Simulation summary

tetragonal In$_2$CdLu (P4/mmm, no. 123), element: Cd
functional: r²SCAN, harmonic
root-mean-square displacement of Cd along one axis at 298 K by r2SCAN: 0.105 Å